First-principles data

Ga4La2MgNi3 in P-4m2, no. 115 | r2SCAN | volume per atom: 18.6 Å³/atom
melanothallite (Cl2Cu2O) | r2SCAN+U | theoretical electronic band gap: 1.63 eV